Calculated properties

compound	symmetry	theory	calculated minimum vertical gap between the valence and conduction bands [eV]
AgCuMg2Sb2	No. 120	DFT (r2SCAN)	0.53
CoF4K	No. 63	hybrid DFT (HSE06)	4.36